Simulation summary

We ran HSE06 on CdZn3S3Te (space group Cm) (+3% uniaxial strain along [100]) and found that its lattice parameter along the a axis is 15.50 angstrom, its cell parameter along the b axis is 3.986 angstrom, its unit cell dimension c is 7.001 angstrom, its D_calc is 4.669 g/cm³, its average nearest-neighbor distance is 2.438 angstrom and its d_min(Te–first shell) is 2.576 angstrom.
We ran r2SCAN on CuNiO3 (space group R-3) and found that its net magnetic moment μ is 0.20 μB/atom.
When the 189Os Mössbauer spectrum of sodium lanthanum osmium oxide NaLa2OsO6 (space group #14) is calculated with r2SCAN, the Os IS (vs. 189Ir source) is -0.15 mm/s.
When intermetallic Y2Pd7Al12 (space group #174) is calculated with r2SCAN, the occupation n_4d per Y atom is 2.0, the mean energy of the filled yttrium 4d states measured from the Fermi level is -2.34 eV, the occupation n_4d per Pd atom is 9.3, the mean energy of the filled palladium 4d states measured from the Fermi level is -4.22 eV, the occupation n_3p per Al atom is 2.2 and the mean energy of the filled aluminum 3p states measured from the Fermi level is -3.71 eV.
We ran r2SCAN on intermetallic TiNbZnIn (space group #47) and found that its absolute value of eQV_zz/h at the niobium nucleus is 29.0 MHz, its highest-frequency Nb NQR line is 4.72 MHz, its electric field gradient (EFG) Vzz at zinc nuclei is -6.27 ×10²¹ V/m², its quadrupole asymmetry parameter for zinc is 0.21, its absolute value of eQV_zz/h at the zinc nucleus is 18.5 MHz and its highest-frequency Zn NQR line is 5.50 MHz.
We ran r2SCAN on the scandium tantalum iridium boride Sc2TaIr5B2 (space group #127) and found that its interband contribution to ε2 at 0.5 eV is 15, its interband contribution to ε2 at 0.75 eV is 11, its interband contribution to ε2 at 1 eV is 9.8, its interband contribution to ε2 at 1.25 eV is 12, its interband contribution to ε2 at 1.5 eV is 13 and its interband contribution to ε2 at 2 eV is 24.
We ran AM05 on WNiGa (space group P-62m) and found that its near-Fermi-level density of states (DOS, window half-width ≈ 0.2 eV) is 1.084 states/eV per atom.
When the NaTa0.75Nb0.25O3/Ba0.5Ca0.5Sn0.75Ge0.25O3 heterojunction, coherently strained to (001)-oriented NaTa0.75Nb0.25O3 is calculated with a dielectric-dependent hybrid + spin-orbit coupling (remark: this method failed a lab check: barrier for electrons), the CBO (Ba0.5Ca0.5Sn0.75Ge0.25O3 relative to NaTa0.75Nb0.25O3) is -0.227 eV.
When Cu7Li22Ge7Te4 (space group #160) is calculated with r2SCAN+rVV10, the smallest principal value of ħω_p is 0.03 eV, the Ep,mid/Ep,max of the three principal plasma energies is 1, the flat-surface absorptance averaged over the solar spectrum is 45 %, the visible light transmittance of a film 10 nm thick is 85 %, the plasmonic figure of merit −ε′/ε″ at 633 nm is 0.44 and the reflectance at 633 nm is 32 %.
We ran r2SCAN + spin-orbit coupling on free holes in ZrSeS (space group #156) (remark: The undoped crystal's own electrons and holes change the coefficient by 10 μV/K or more up to 10¹⁹ per cm³ at 900 K, and the second set's often at heavier doping and lower temperature too. Those values hang on the gap, and on giving electrons and holes the same relaxation time. r2SCAN usually makes a gap too narrow. HSE06 gives these bands a gap of 1.19 eV) and found that its Seebeck coefficient S at T = 900 K and doping concentration 1e+18 cm⁻³ is 179 uV/K, its Seebeck coefficient S at T = 900 K and doping concentration 1e+19 cm⁻³ is 450 uV/K, its Seebeck coefficient S at T = 900 K and doping concentration 1e+20 cm⁻³ is 285 uV/K and its Seebeck coefficient S at T = 900 K and doping concentration 1e+21 cm⁻³ is 122 uV/K.
We ran r2SCAN+rVV10 with HSE06 band edges on a Be-for-B substitution (BeB) in BaB2Se4 (space group #66) (in the growth that favours it most) (remark: further charges may be stable) and found that its formation energy (charge 0, Fermi level at VBM) is 0.94 eV and its formation energy (charge -1, Fermi level at VBM) is 1.49 eV.
We ran r2SCAN and r2SCAN+rVV10 on C12H10Cl2HgN2O4 (space group P-1) and found that its optical dielectric constant is 3.10, its ε0 − ε∞ is 1.80, its refractive index (RI) is 1.76, its optical anisotropy Δn is 0.314, its below-bandgap Fresnel reflectance is 0.076 and its electronic part of the polarisability (αel) is 33.1 Å³ per formula unit.
We ran r2SCAN on Ni(O2)2F2 (space group Pca21) and found that its site-averaged Ni spin moment (incl. induced contributions) is 1.42 μB.
When IOF3 (space group #19) is calculated with r2SCAN and r2SCAN+rVV10, the n (E ∥ a) is 1.754, the nb is 1.663 and the refractive index for light polarized along the c axis is 1.745.
We ran GW (G0W0@r2SCAN) on the yttrium cobalt manganese oxide Y2CoMnO6 (space group #14) and found that its calculated smallest direct gap is 2.30 eV, its calculated E_gap with SO coupling is 1.95 eV, its separation of the spin-resolved valence band edges Ev↑ and Ev↓ is 0.63 eV, its CBM splitting between the two spin channels is 0.20 eV, its Z_VBM is 0.63 and its Z factor at the conduction band edge is 0.69.
We ran r2SCAN on BaP4O11 (space group #14) and found that its electric field gradient (EFG) Vzz at barium nuclei is 15.2 ×10²¹ V/m², its quadrupole asymmetry parameter for barium is 0.93, its absolute value of eQV_zz/h at the barium nucleus is 86.9 MHz and its highest-frequency Ba NQR line is 49.4 MHz.